DFT results

BAs, migration of the hafnium interstitial, zinc-blende, 2+ charge state / RPA+ on r2SCAN's orbitals (remark: r2SCAN's gap at that k-point is only 0.47 eV in one structure, and the RPA is unsure at small gaps; this method missed its lab check) / migration barrier in all three dimensions 2.46 eV
CaMgZnWO6 (R3) / r2SCAN+D3(BJ) / static dielectric constant 21
beta-Si3N4 (P63/m), defect pair of oxygen substituting for nitrogen and phosphorus substituting for silicon / r2SCAN meta-GGA / metastable (2+/1+) thermodynamic transition level above the valence band edge 1.30 eV / metastable (1+/0) thermodynamic transition level above the valence band edge 1.02 eV / metastable (0/1−) thermodynamic transition level above the valence band edge 4.07 eV / metastable (1−/2−) thermodynamic transition level above the valence band edge 3.66 eV
Fm-3m KF(100)/R-3m Bi2Se3(0001) interface / r2SCAN+rVV10 / work of separation 0.19 J/m^2 / shortest distance across the interface 3.38 Å / interface dipole Δ -0.07 eV
BaAg5S4 (P-1) / r2SCAN+rVV10 / average Ag Bader charge 0.37 e / average Ba Bader charge 1.49 e / average S Bader charge -0.83 e
Ta7WGe8As8 (P4mm) / r2SCAN meta-GGA / bulk modulus K 160 GPa
C12H8Ag2FeN8 (C2/c) / r2SCAN+rVV10 / theoretical direct band gap 1.83 eV
Rb2AuCuSe2 (C2/m) / SOGGA11 / lowest optical phonon frequency at Γ (imaginary shown as negative) 28.68 1/cm